First-principles data

Task: estimate the MACE-MPA-0 (machine-learned potential) result for orthorhombic Nb4ZnC2As in Amm2, orthorhombic.
Answer: unit-cell volume (16 atoms) 235.9 Å³

Q: What does HSE06 give for orthorhombic BaCaTi2O6 in Pmm2, orthorhombic?
A: The unit-cell volume is 121.9 Å³ and the number of formula units Z is 1.

Q: What does B3LYP give for GaPO4 in C2221?
A: The unit-cell volume is 370.8 Å³ and the number of formula units Z is 4.

Q: What does PBEsol give for tetragonal MoCuAl in I4mm, tetragonal?
A: The unit-cell volume is 82.15 Å³ and the number of formula units Z is 2.

Q: What does GAM give for tetragonal Ba2Mg2P2O in I4/mmm, tetragonal?
A: The unit-cell volume (Z = 2) is 326.0 Å³.

Q: What does r2SCAN+rVV10 give for LuSCl in P63mc?
A: The unit-cell volume (6 atoms) is 153.4 Å³.

Q: What does GFN1-xTB (tight binding) give for β-Sn in I41/amd?
A: The unit-cell volume is 88.92 Å³, the number of atoms in the cell is 4 and the volume per atom is 22.23 Å³.

Task: estimate the r2SCAN result for TiCoNiIr in Pmmm.
Answer: unit-cell volume 50.44 Å³ and number of formula units Z 1